DFT results

## zirconium chromium rhenium carbide Zr₉Cr₃ReC (space group #194)
DFT-PBE results
unit cell volume (28 atoms): 513.5 Å³